ordered In$_{0.5}$Ga$_{0.5}$YN$_2$ (R3m); GGA-PBEsol; single-crystal elastic constant C13: 82.18 GPa; single-crystal elastic constant C33: 240.8 GPa; single-crystal elastic constant C44: 19.04 GPa; Poisson's ratio ν$_H$ in the Hill approximation: 0.375; longitudinal wave velocity of the polycrystalline aggregate: 5.580 km s⁻¹; v$_t$ (polycrystal): 2.498 km s⁻¹